First-principles data

Task: estimate the DFT-LDA result for Ge2N2O (#36).
Answer: mean high-frequency relative permittivity 4.084 and mean long-wavelength refractive index 2.021
In the lab, Ge2N2O (phase not stated) shows a refractive index of 1.8 (film, GeO2 layer nitrided by long ammonia anneal).

Task: estimate the DFT (r2SCAN) result for K2Li2ZrSe4 (#12) (remark: doubtful).
Answer: mean high-frequency relative permittivity 5.561 and mean long-wavelength refractive index 2.358

Q: What does DFT (r2SCAN) give for ZrSnO4 (#88)?
A: The mean high-frequency relative permittivity is 4.792, the mean long-wavelength refractive index is 2.189 and the birefringence (ne − no) is -0.087.

Task: estimate the DFT (PBEsol) result for spinel MgIn2Se4 (remark: doubtful).
Answer: mean high-frequency relative permittivity 8.040 and mean long-wavelength refractive index 2.836

Q: What does DFT (r2SCAN) give for CaPbCdO2Cl2 (Cm)?
A: The mean high-frequency relative permittivity is 3.901 and the mean long-wavelength refractive index is 1.975.

Q: What does r²SCAN+D3(BJ)-ATM give for foordite SnNb2O6?
A: The mean high-frequency relative permittivity is 6.224 and the mean long-wavelength refractive index is 2.495.

Task: estimate the r²SCAN+D3(BJ)-ATM result for Cs2NaLi3F6 (#5).
Answer: mean high-frequency relative permittivity 2.236 and mean long-wavelength refractive index 1.495

Q: What does DFT (PBEsol) give for Mg2SeTe (#166) (remark: doubtful)?
A: The mean high-frequency relative permittivity is 8.103 and the mean long-wavelength refractive index is 2.847.

Task: estimate the DFT (PBEsol) result for Ca3AlGa2Si2TaO14 (#5).
Answer: mean high-frequency relative permittivity 3.477 and mean long-wavelength refractive index 1.865

Task: estimate the r²SCAN+D3(BJ)-ATM result for CaS3 (Aea2) (-0.75% biaxial strain in the (001) plane) (remark: doubtful).
Answer: mean high-frequency relative permittivity 5.681 and mean long-wavelength refractive index 2.384

Q: What does DFT (r2SCAN) give for Ac2NTeI (#12)?
A: The mean high-frequency relative permittivity is 5.767 and the mean long-wavelength refractive index is 2.401.

Task: estimate the DFT (PBEsol) result for SrPdO3 (#63) (remark: doubtful).
Answer: mean high-frequency relative permittivity 9.702 and mean long-wavelength refractive index 3.115

Task: estimate the DFT (PBEsol) result for RbAuS2 (#47) (at the lattice parameters of KAuS2) (remark: doubtful).
Answer: mean high-frequency relative permittivity 6.392 and mean long-wavelength refractive index 2.528

Task: estimate the r²SCAN+D3(BJ) result for AlPOTe2Se (#1) (remark: doubtful).
Answer: mean high-frequency relative permittivity 6.105 and mean long-wavelength refractive index 2.471

Q: What does DFT (r2SCAN) give for Cd3STe2 (#44) (remark: doubtful)?
A: The mean high-frequency relative permittivity is 6.981 and the mean long-wavelength refractive index is 2.642.

Task: estimate the DFT (PBEsol) result for CaMg3C4N8 (#166).
Answer: mean high-frequency relative permittivity 3.433, lattice thermal conductivity (κxx + κyy + κzz)/3 at room temperature 9.502 W/m-K, κL perpendicular to c at room temperature 9.281 W/m-K, κph ∥ c at room temperature 9.943 W/m-K, direction-averaged lattice contribution to the thermal conductivity at room temperature with every element isotopically pure 9.606 W/m-K and mean long-wavelength refractive index 1.853